Simulation summary

Crystal; Space group; Theory; Cell volume V [Å³]; Number of formula units Z
rock-salt KCl; Fm-3m; DFT-PBE; 257.1; 4